First-principles data

| Formula | Space group | Functional | Remark | Result |
|---|---|---|---|---|
| Ta₂Ge | I4/mcm | PBEsol | - | cell volume V 198.0 Å³; number of atoms in the cell 12; volume per atom 16.50 Å³ |
| Fe₂Pt₃Ni₃ | P-4m2 | vdW-DF-cx | - | cell volume V (Z = 1) 101.5 Å³ |
| ZrTi₃Si₄O₁₆ | C2 | rigid-ion Morse (force field) | doubtful: it relaxed to a cell whose proportions differ from the given one's by over 8% | cell volume V 498.2 Å³; number of atoms in the cell 48 |
| YAuGe | P6₃mc | HSE06 | - | cell volume V 124.9 Å³; number of atoms in the cell 6 |